ordered Hf0.2Ti0.8S2 [C2/m, monoclinic] by rVV10 => unit cell volume 607.4 Å³, number of atoms in the cell 30, volume per atom 20.25 Å³
Zr6Zn5In [Immm, orthorhombic] by SevenNet-l3i5 (machine-learned potential) => unit cell volume 462.7 Å³, number of atoms in the cell 24, volume per atom 19.28 Å³
Ge2HfSnO6 [P4/m, tetragonal] by MACE-MPA-0 (machine-learned potential) => unit cell volume 128.7 Å³, number of formula units Z 1, volume per atom 12.87 Å³
BF3 [Pm-3m, cubic] by r2SCAN => unit cell volume 33.12 Å³, number of atoms in the cell 4
Ni4HgGe [P-6m2, hexagonal] by PET-OMat-S (machine-learned potential) => unit cell volume (Z = 1) 78.65 Å³
Cs5P2I2 [Cmce] by r2SCAN+rVV10 => unit cell volume 1579 Å³, number of atoms in the cell 36
Ba3La4O9 [R3] by r2SCAN => unit cell volume (hexagonal axes) 949.9 Å³, number of atoms in the cell 48
CsKS [P42/mmc, tetragonal] by PBEsol+D3(BJ) => unit cell volume 219.7 Å³, number of atoms in the cell 6
CsRb2I3Br6 [C2/m] by PBEsol => unit cell volume 892.6 Å³, number of formula units Z 2
Ga15SbN16 [Im-3m] by r2SCANh => unit cell volume 620.2 Å³, number of formula units Z 2
PbVF5 [I4/m, tetragonal] by r2SCAN+U => unit cell volume 1597 Å³, number of atoms in the cell 112
InSbSTe2 [Imm2, orthorhombic] by PBEsol => unit cell volume (Z = 4) 549.5 Å³
LiV3Os4 [Im-3m, cubic] by r2SCAN => unit cell volume (16 atoms) 210.6 Å³, volume per atom 13.16 Å³
monoclinic NaNiO2 by r2SCAN+U => unit cell volume 78.64 Å³, number of atoms in the cell 8
Ti4RuCu [P4/mmm, tetragonal] by HSE06 => unit cell volume (6 atoms) 91.58 Å³
HgZn3Te4 [Cm, monoclinic] by PET-OMAD-S (machine-learned potential) => unit cell volume 473.2 Å³, number of formula units Z 2
mu-Nb6Co7 [R-3m, rhombohedral] by PBEsol => unit cell volume (hexagonal axes) 516.0 Å³, number of atoms in the cell 39
LuNi [Pnma, orthorhombic] by MACE-MPA-0 (machine-learned potential) => unit cell volume (Z = 4) 150.4 Å³
SrCa3S4 [P4/mmm, tetragonal] by HSE06 => unit cell volume 194.8 Å³, number of formula units Z 1
La5YP2As4 [C2/m, monoclinic] by PET-OMat-S (machine-learned potential) => unit cell volume (Z = 2) 677.3 Å³, volume per atom 28.22 Å³
FeSi [P21/c] by PBEsol => unit cell volume 85.90 Å³, number of formula units Z 4, volume per atom 10.74 Å³
PdAuSn8 [C222, orthorhombic] by r2SCAN => unit cell volume (20 atoms) 495.8 Å³
RbBaBr3 [Pmmn, orthorhombic] by r2SCAN+rVV10 => unit cell volume 390.7 Å³, number of atoms in the cell 10
GaAl2BAs4 [R3m, rhombohedral] by r2SCAN => unit cell volume (hexagonal axes) 494.6 Å³, number of formula units Z 3
HfZr3C2N2 [Cm, monoclinic] by PET-MAD-S 1.6 (machine-learned potential) => unit cell volume 199.6 Å³, number of formula units Z 2
TaW3 [Pm-3m] by MACE-MPA-0 (machine-learned potential) => unit cell volume (4 atoms) 69.10 Å³
MgCdSi2Sb2P2 [C2] by r2SCAN => unit cell volume (16 atoms) 403.7 Å³, volume per atom 25.23 Å³
TiSe [P-6m2, hexagonal] by CHGNet 0.3.0 (machine-learned potential) => unit cell volume (Z = 1) 34.33 Å³
NaCuC2 [P4/mmm, tetragonal] by r2SCAN => unit cell volume (Z = 1) 68.20 Å³
VZrCN [R3m, rhombohedral] by MS1 => unit cell volume (hexagonal axes) 127.6 Å³, number of formula units Z 3
Hf5ScAu8 [Amm2] by PET-OMAD-S (machine-learned potential) => unit cell volume (28 atoms) 516.5 Å³
La3BiPd4O10 [Pm] by r2SCAN => unit cell volume 253.4 Å³, number of atoms in the cell 18, volume per atom 14.08 Å³